- YbTaO4 (P2/c): r2SCAN effective density of states in the valence band at 300 K 2.5e+20 cm⁻³, E(VB) − E(VB−1) in the spin channel of the valence-band maximum 0.00 eV, energy offset to the valence-band maximum of the other spin channel 0.26 eV
- monoclinic CaLaMnMoO₆ (Pc): r²SCAN+U E(VB) − E(VB−1) in the spin channel of the valence-band maximum 0.00 eV
- InNbO4 (P2/c), O vacancy, site 4g at 0.24 0.12 0.6, in the growth that favours it most: r²SCAN with HSE06 band edges (remark: further charges may be stable) defect formation enthalpy with the Fermi energy at midgap 0.26 eV
- rhombohedral ordered Sr₀.₅Ca₀.₅Te (R-3m), p-type transport: r²SCAN + SOC thermopower S with 1e+18 carriers/cm³ at 600 K 549 uV/K, thermopower S with 1e+19 carriers/cm³ at 600 K 352 uV/K, thermopower S with 1e+20 carriers/cm³ at 600 K 169 uV/K, thermopower S with 1e+21 carriers/cm³ at 600 K 53 uV/K
- triclinic Cu₂SnV₃(PO₄)₆ (P1): HSE06 calculated band gap 0.36 eV
- cubic TiMnFe₄ (F-43m): r2SCAN largest local moment 3.64 Bohr magnetons, magnetisation μ0M 1.71 T, magnitude of the spin polarisation P at the Fermi energy 69 %, energetic preference for ferromagnetism over the lowest-lying alternative ordering 137 meV per magnetic atom
- hexagonal ordered TaTe₁.₅Se₀.₅ (P-6m2): r²SCAN+rVV10 magnetisation μ0M 0.11 T, spin polarization at EF -21 %
- monoclinic Na₃Co(CO₃)(PO₄) (sodium cobalt carbonophosphate) (P2₁): r²SCAN+U elastic stiffness constant C46 0.9 GPa